Computed values

Ta$_{3}$WRu$_{2}$ [Imma, no. 74] was studied in r²SCAN, where its bulk modulus equals 270 GPa. Gd$_{3}$Au$_{3}$Sb$_{4}$ [I$\bar{4}$3d, no. 220] was studied in r2SCAN+rVV10, where its bulk modulus equals 89 GPa. TiPtZnAl [F-43m] was studied in r²SCAN, where its bulk modulus equals 163 GPa. HfCuAuZn [F$\bar{4}$3m, no. 216] was studied in r²SCAN, where its bulk modulus equals 150 GPa. SrCu8P4 [I4/m] was studied in r²SCAN, where its bulk modulus equals 101 GPa. CaCu7O12 [Im-3] was studied in r²SCAN, where its bulk modulus equals 198 GPa. CdTiWO6 [P312] was studied in PET-OMAD-S+D3(BJ) (machine-learned potential), where its bulk modulus equals 135 GPa. Within r2SCAN+rVV10, RaPo [Fm-3m] is found to have a bulk modulus of 27 GPa. La$_{2}$NiGe$_{3}$ [Fmmm, no. 69] was studied in r²SCAN, where its bulk modulus equals 88 GPa. Within PBEsol, ordered Hg$_{0.5}$Zn$_{0.5}$Se$_{0.25}$S$_{0.75}$ [C2, no. 5] is found to have a bulk modulus of 66 GPa. Within MACE-MPA-0 (machine-learned potential), MnGaB [Cmmm] is found to have a bulk modulus of 159 GPa. Within r²SCAN, ordered LiTa$_{0.5}$Nb$_{0.5}$O$_{3}$ [P4mm, no. 99] is found to have a bulk modulus of 135 GPa.